Simulation summary

At the r2SCAN+rVV10 level, CdAg₂Se₂ [P2₁, No. 4] shows a unit-cell volume of 460.2 Å³ and a number of formula units Z of 4.

At the PET-OMat-S (machine-learned potential) level, Ag₇Co [Fmmm, No. 69] shows a unit-cell volume of 545.9 Å³ and a number of formula units Z of 4.